Calculated properties

We ran DFT (PBEsol) on ScWN3 (space group R3c, No. 161) and found that its volume of the unit cell (hexagonal axes, Z = 6) is 340.5 Å³ and its volume per atom is 11.35 Å³.
We ran PET-MAD-S 1.6 (machine-learned potential) on Pb4CdS3Se2 (space group I4mm) and found that its volume of the unit cell (20 atoms) is 534.0 Å³ and its volume per atom is 26.70 Å³.